Calculated properties

Task: estimate the PET-OMat-S (machine-learned potential) result for RhNiAl2 (P4/mmm, tetragonal).
Answer: unit cell volume (4 atoms) 51.60 Å³

Q: What does DFT (r2SCAN) give for SrAuGa3 (I4mm, tetragonal)?
A: The unit cell volume is 210.9 Å³, the number of formula units Z is 2 and the volume per atom is 21.09 Å³.